Simulation summary

- CHf3Si [Cmcm]: r2SCAN total DOS at the Fermi energy calculated with SOC 0.48 per eV per atom, cohesive energy with SOC 6.94 eV/atom
- Fr2Ga2S3Se [P1]: r²SCAN+rVV10 hole mass 17° off the bc-plane normal 2.0 m0, effective mass of holes at an angle of 13° to [1−1−1] 2.3 m0, effective mass of holes at an angle of 5° to [01−1] 8.4 m0
- Al6Fe3HfTi2 [Imm2]: PET-OMat-S (machine-learned potential) lowest Γ-point phonon frequency excluding acoustic modes (imaginary reported as negative) 88.60 cm^-1
- Br6InLiSn2 [R3]: HSE06 calculated min. direct gap 2.35 eV, bandgap calculated with spin–orbit coupling (SOC) 2.22 eV, calculated spin-orbit-corrected direct band-gap energy 2.24 eV
- Eu2O2Br [C2/m]: r2SCAN Eu-5d N(E_F) per eV per Eu atom 0.093, Eu-4f N(E_F) per eV per Eu atom 3.33, O-2p N(E_F) per eV per O atom 0.13, Br-4p N(E_F) per eV per Br atom 0.031
- cristobalite-like GeSe2 [I-42d], at 300 K: r²SCAN+rVV10 median phonon mean free path for heat conduction 27 nm, median group speed of heat-conducting phonon modes 1.6 km s⁻¹, median relaxation time of heat-carrying phonons 16 ps
- Mo2Nb3W3 [Immm]: r2SCAN C_abs/V of a small sphere in water (400–700 nm) 11 μm²/μm³, C_abs/V of a small sphere in water (700–1350 nm) 3.9 μm²/μm³
- Ag4Se4Ti [I-42m]: r²SCAN + SOC (remark: The undoped crystal's own electrons and holes change the coefficient by 10 μV/K or more up to 10¹⁸ per cm³ at 900 K, and the second set's often at heavier doping and lower temperature too. Those values hang on the gap, and on giving electrons and holes the same relaxation time. r2SCAN usually makes a gap too narrow) 600 K conductivity-to-relaxation-time ratio (undoped) 3.4e-05 ×10¹⁸ per Ω m s, 900 K conductivity-to-relaxation-time ratio (undoped) 0.0038 ×10¹⁸ per Ω m s
- CuPtTaZn [F-43m]: r2SCAN DOS at E_F 0.27 per eV per atom
- CaGeO3 [P-1], interstitial O: r²SCAN with HSE06 band edges zero-phonon transition energy for electron capture by the q = -1 defect 2.92 eV, reorganisation energy λ for electron capture by a centre of charge -1 1.73 eV, average phonon energy ⟨ħω⟩ for electron trapping at a defect of charge -1 65 meV, Huang–Rhys factor (lower bound) for electron capture in the -1 charge state 26.8, classical barrier for nonradiative electron capture in the -1 charge state 0.20 eV, photoluminescence peak energy for radiative recombination of a conduction-band electron with the defect in charge state -1 1.19 eV
- Bi3O12SbW2 [P1], hole transport: r²SCAN + SOC absolute Seebeck coefficient S(T = 900 K) at doping level N = 1e+18 cm⁻³ 743 uV/K, absolute Seebeck coefficient S(T = 900 K) at doping level N = 1e+19 cm⁻³ 545 uV/K, absolute Seebeck coefficient S(T = 900 K) at doping level N = 1e+20 cm⁻³ 346 uV/K, absolute Seebeck coefficient S(T = 900 K) at doping level N = 1e+21 cm⁻³ 141 uV/K
- defect chalcopyrite Al2HgS4, (001) surface, top layer half a layer of Al, then 2 S, from the bulk band edges: r2SCAN surface EA 5.09 eV